First-principles data

Task: estimate the r2SCAN result for Sc2Cu3Si (P63/mmc) (remark: metallic, and in good metals electrons carry most of the heat).
Answer: Pugh's ratio B/G 1.65, longitudinal elastic wave velocity (v<sub>l</sub>) 6.24 km s⁻¹, transverse sound velocity 3.61 km s⁻¹, v<sub>m</sub> 4.00 km s⁻¹, Debye temperature 487 K and theoretical minimum κ<sub>L</sub> 1.2 W m-1 K-1

Task: estimate the HSE06 result for Tm<sub>Cd</sub> in ordered Mg<sub>0.25</sub>Cd<sub>0.5</sub>Zn<sub>0.25</sub>Te (I-4, no. 82) (crystallographic site 2c, frac. coords. [0, 0.5, 0.25]) (remark: 4f levels left out).
Answer: (+1/0) level relative to the valence band maximum 2.12 eV and (+1/0) level's depth below the conduction band minimum 0.02 eV

Q: What does HSE06+SOC give for the junction between Al0.9375In0.0625Sb and Al0.6875In0.3125Sb grown on Al0.6875In0.3125Sb(110)?
A: The CBO (Al0.6875In0.3125Sb − Al0.9375In0.0625Sb) is 0.031 eV, the VBO (Al0.9375In0.0625Sb − Al0.6875In0.3125Sb) is -0.079 eV, the calculated E<sub>g</sub>(Al0.9375In0.0625Sb) is 1.390 eV and the calculated E<sub>g</sub>(Al0.6875In0.3125Sb) is 1.342 eV.

Q: What does r2SCAN give for Ga<sub>7</sub>Ag (Fm-3m, no. 225) (remark: metallic, and in good metals electrons carry most of the heat)?
A: The Pugh's ratio B/G is 6.93, the longitudinal elastic wave velocity (v<sub>l</sub>) is 3.33 km s⁻¹, the transverse sound velocity is 1.16 km s⁻¹, the v<sub>m</sub> is 1.32 km s⁻¹, the Debye temperature is 151 K and the theoretical minimum κ<sub>L</sub> is 0.46 W m-1 K-1.

Task: estimate the r2SCAN result for GaCuPt<sub>2</sub>Y (I-4m2, no. 119).
Answer: imaginary part of the dielectric constant due to interband transitions at 0.5 eV 70, imaginary part of the dielectric constant due to interband transitions at 0.75 eV 65, imaginary part of the dielectric constant due to interband transitions at 1 eV 53, imaginary part of the dielectric constant due to interband transitions at 1.25 eV 22, imaginary part of the dielectric constant due to interband transitions at 1.5 eV 15 and imaginary part of the dielectric constant due to interband transitions at 2 eV 12

Task: estimate the r2SCAN result for CuHfMoS4 (Imma).
Answer: crystal density 5.80 g/cm3, formation energy with respect to competing phases 70 meV per atom and cohesion energy 5.08 eV per atom

Task: estimate the LDA result for Sn<sub>Ga</sub> in Al<sub>2</sub>GaP<sub>3</sub> (P31m, no. 157) (1/6 substitution) (remark: doubtful: it includes the strain energy of another functional's geometry).
Answer: substitution energy E<sub>sub</sub> 1.53 eV

Q: What does PET-OMAD-S (machine-learned potential) give for ordered MgHf<sub>0.5</sub>Zr<sub>1.5</sub>In<sub>3</sub> (I4mm, no. 107) (under an applied pressure of 4.5 GPa)?
A: The lowest optical-branch frequency at the BZ center (negative for an imaginary mode) is 53.35 cm^-1.

Task: estimate the r²SCAN+U result for Sr2YFe2AlO7 (Ima2).
Answer: calculated band gap 1.82 eV

Task: estimate the r2SCAN result for Cu<sub>5</sub>SrP<sub>3</sub> (Cmcm, no. 63).
Answer: volume per atom 15.1 Å^3/atom

Q: What does LAK give for Sn<sub>2</sub>FeBa<sub>3</sub>O<sub>9</sub> (P-3m1, no. 164)?
A: The DOS near E<sub>F</sub> (about ±0.4 eV) is 0.138 states/eV per atom, the spin polarization near the Fermi level is 64.80 % and the max. atomic spin moment m<sub>s</sub> is 3.637 Bohr magnetons.

Task: estimate the r2SCAN result for ZnCuZr<sub>4</sub> (P4/mcc, no. 124).
Answer: formation energy per atom -0.15 eV per atom